DFT results

Task: estimate the r2SCAN result for Mo₂FeB₂ [No. 127] (biaxial ε∥ = +2.4%, (110) plane) (remark: doubtful: two programs disagree under PBEsol).
Answer: imaginary refractive index (589 nm) 3.388 and imaginary refractive index (193 nm) 2.558